{"compound": "Mg2AsN3", "space_group": "Cmc21", "method": "r²SCAN with independent particles and HSE06's gap, at 589 nm", "double refraction at 589 nm (if that is longer than the direct-gap wavelength)": 0.034, "real part of the refractive index at 589 nm (provided the direct gap exceeds the photon energy)": 2.10}